Simulation summary

Within r2SCAN meta-GGA, SrTlF3 [R3c] is found to have a distance to the convex hull of 89 meV per atom, an atomization energy per atom of 4.51 eV atom⁻¹, a crystal density of 5.77 g/cc and a DFT+SOC formation energy of -3.171 eV atom⁻¹.